Computed values

BaY3F11 [Pmma] / DFT (r2SCAN) / calculated direct band gap: 6.66 eV
FeSn₃Te [Pm3̄m, No. 221] / r²SCAN+rVV10 / average volume per atom: 24.3 Å³/atom